Computed values

crystal & space group & theory & incompressibility [GPa] \\
\hline
Y2MgPd & P4/mmm & r²SCAN & 59 \\
rhombohedral Rh$_{3}$Ba$_{8}$Se & No. 166 & r2SCAN+rVV10 & 13 \\
TaRh2Al5 & I4/mmm & HSE & 163 \\
monoclinic trititanium pentaoxide & No. 12 & r2SCAN+U & 152 \\
YPt2Zn3 & Imm2 & GGA-PBEsol & 142 \\
Nb2InB & P63/mmc & r²SCAN & 153 \\
orthorhombic LuAcSe$_{3}$ & No. 63 & HISS & 67 \\
monoclinic AgK$_{3}$Br$_{3}$I & No. 8 & GGA-PBEsol & 14 \\
orthorhombic GaNiTm & No. 62 & r²SCAN & 107 \\
tetragonal Zn$_{2}$CdMg$_{2}$Te$_{5}$ & No. 119 & r2SCAN+rVV10 & 44 \\
orthorhombic GaCuPdRu & No. 47 & GGA-PBEsol & 209 \\
hexagonal Ga$_{4}$YLi & No. 187 & r²SCAN & 68 \\
pyrochlore lutetium stannate & - & r2SCAN+rVV10 & 197 \\
orthorhombic AlNdSrBaSe$_{5}$ & No. 69 & r²SCAN & 51 \\
rhombohedral NdTlTe$_{2}$ & No. 166 & r2SCAN+rVV10 & 34 \\
orthorhombic In$_{2}$SSe$_{2}$ & No. 44 & PET-MAD-S 1.6+D3(BJ) (machine-learned potential) & 27 \\